{"compound": "La4MgAgZn2", "space_group": "R-3m", "method": "r2SCAN", "volume-normalized absorption cross section of a small nanosphere in water (400–700 nm) [μm²/μm³]": 21, "volume-normalized absorption cross section of a small nanosphere in water (700–1350 nm) [μm²/μm³]": 5.4}
{"compound": "L12 TiZn3", "space_group": "Pm-3m", "method": "r2SCAN", "volume-normalized absorption cross section of a small nanosphere in water (400–700 nm) [μm²/μm³]": 18, "volume-normalized absorption cross section of a small nanosphere in water (700–1350 nm) [μm²/μm³]": 6.1}
{"compound": "MgGeP", "space_group": "P-3m1", "method": "r2SCAN", "volume-normalized absorption cross section of a small nanosphere in water (400–700 nm) [μm²/μm³]": 5.1, "volume-normalized absorption cross section of a small nanosphere in water (700–1350 nm) [μm²/μm³]": 5.0}
{"compound": "ZrTi4Ni2", "space_group": "Cmmm", "method": "r2SCAN", "volume-normalized absorption cross section of a small nanosphere in water (400–700 nm) [μm²/μm³]": 14, "volume-normalized absorption cross section of a small nanosphere in water (700–1350 nm) [μm²/μm³]": 4.2}
{"compound": "Mn2NiCuN", "space_group": "P4/mmm", "method": "r2SCAN", "volume-normalized absorption cross section of a small nanosphere in water (400–700 nm) [μm²/μm³]": 14, "volume-normalized absorption cross section of a small nanosphere in water (700–1350 nm) [μm²/μm³]": 7.4}
{"compound": "La3Rh2Ag2Ge4", "space_group": "Immm", "method": "r2SCAN", "volume-normalized absorption cross section of a small nanosphere in water (400–700 nm) [μm²/μm³]": 17, "volume-normalized absorption cross section of a small nanosphere in water (700–1350 nm) [μm²/μm³]": 6.7}
{"compound": "RuRh", "space_group": "P-6m2", "method": "r2SCAN", "volume-normalized absorption cross section of a small nanosphere in water (400–700 nm) [μm²/μm³]": 6.0, "volume-normalized absorption cross section of a small nanosphere in water (700–1350 nm) [μm²/μm³]": 2.1}
{"compound": "ScMgNiRh", "space_group": "F-43m", "method": "r2SCAN", "volume-normalized absorption cross section of a small nanosphere in water (400–700 nm) [μm²/μm³]": 23, "volume-normalized absorption cross section of a small nanosphere in water (700–1350 nm) [μm²/μm³]": 5.3}
{"compound": "MnTeS", "space_group": "P3m1", "method": "r²SCAN+rVV10", "volume-normalized absorption cross section of a small nanosphere in water (400–700 nm) [μm²/μm³]": 18, "volume-normalized absorption cross section of a small nanosphere in water (700–1350 nm) [μm²/μm³]": 6.9}
{"compound": "Ba2CaPd2", "space_group": "Immm", "method": "r2SCAN", "volume-normalized absorption cross section of a small nanosphere in water (400–700 nm) [μm²/μm³]": 25, "volume-normalized absorption cross section of a small nanosphere in water (700–1350 nm) [μm²/μm³]": 8.1}
{"compound": "Th2CmO6", "space_group": "P-3m1", "method": "r2SCAN", "volume-normalized absorption cross section of a small nanosphere in water (400–700 nm) [μm²/μm³]": 4.8, "volume-normalized absorption cross section of a small nanosphere in water (700–1350 nm) [μm²/μm³]": 2.6}
{"compound": "Dy12Re5C15", "space_group": "P-62m", "method": "r2SCAN", "volume-normalized absorption cross section of a small nanosphere in water (400–700 nm) [μm²/μm³]": 12, "volume-normalized absorption cross section of a small nanosphere in water (700–1350 nm) [μm²/μm³]": 4.3}
{"compound": "Ag5Zn4In", "space_group": "P4/mmm", "method": "r2SCAN", "volume-normalized absorption cross section of a small nanosphere in water (400–700 nm) [μm²/μm³]": 13, "volume-normalized absorption cross section of a small nanosphere in water (700–1350 nm) [μm²/μm³]": 2.8}
{"compound": "CaAu5Zn", "space_group": "I-4m2", "method": "r2SCAN", "volume-normalized absorption cross section of a small nanosphere in water (400–700 nm) [μm²/μm³]": 26, "volume-normalized absorption cross section of a small nanosphere in water (700–1350 nm) [μm²/μm³]": 4.0}
{"compound": "Pt2FeAl", "space_group": "P4/mmm", "method": "r2SCAN", "volume-normalized absorption cross section of a small nanosphere in water (400–700 nm) [μm²/μm³]": 16, "volume-normalized absorption cross section of a small nanosphere in water (700–1350 nm) [μm²/μm³]": 3.7}
{"compound": "V2Ni9Sn", "space_group": "P4/mmm", "method": "r2SCAN", "volume-normalized absorption cross section of a small nanosphere in water (400–700 nm) [μm²/μm³]": 10, "volume-normalized absorption cross section of a small nanosphere in water (700–1350 nm) [μm²/μm³]": 2.4}
{"compound": "La2Ni3GaGe4", "space_group": "P-4m2", "method": "r2SCAN", "volume-normalized absorption cross section of a small nanosphere in water (400–700 nm) [μm²/μm³]": 15, "volume-normalized absorption cross section of a small nanosphere in water (700–1350 nm) [μm²/μm³]": 6.8}
{"compound": "La2InSn5", "space_group": "Pbam", "method": "r2SCAN", "volume-normalized absorption cross section of a small nanosphere in water (400–700 nm) [μm²/μm³]": 14, "volume-normalized absorption cross section of a small nanosphere in water (700–1350 nm) [μm²/μm³]": 2.6}
{"compound": "Sr2RhPdSn4", "space_group": "Amm2", "method": "r2SCAN", "volume-normalized absorption cross section of a small nanosphere in water (400–700 nm) [μm²/μm³]": 18, "volume-normalized absorption cross section of a small nanosphere in water (700–1350 nm) [μm²/μm³]": 9.3}
{"compound": "NiAu3As8", "space_group": "R-3", "method": "r2SCAN", "volume-normalized absorption cross section of a small nanosphere in water (400–700 nm) [μm²/μm³]": 10, "volume-normalized absorption cross section of a small nanosphere in water (700–1350 nm) [μm²/μm³]": 4.4}
{"compound": "MgAg4In", "space_group": "C2/m", "method": "r2SCAN", "volume-normalized absorption cross section of a small nanosphere in water (400–700 nm) [μm²/μm³]": 18, "volume-normalized absorption cross section of a small nanosphere in water (700–1350 nm) [μm²/μm³]": 2.2}
{"compound": "Mg4Ni5Bi4", "space_group": "R3m", "method": "r2SCAN", "volume-normalized absorption cross section of a small nanosphere in water (400–700 nm) [μm²/μm³]": 14, "volume-normalized absorption cross section of a small nanosphere in water (700–1350 nm) [μm²/μm³]": 10}
{"compound": "YMg5Au2", "space_group": "Immm", "method": "r2SCAN", "volume-normalized absorption cross section of a small nanosphere in water (400–700 nm) [μm²/μm³]": 19, "volume-normalized absorption cross section of a small nanosphere in water (700–1350 nm) [μm²/μm³]": 4.1}
{"compound": "CoGaSn", "space_group": "F-43m", "method": "r2SCAN", "volume-normalized absorption cross section of a small nanosphere in water (400–700 nm) [μm²/μm³]": 13, "volume-normalized absorption cross section of a small nanosphere in water (700–1350 nm) [μm²/μm³]": 7.7}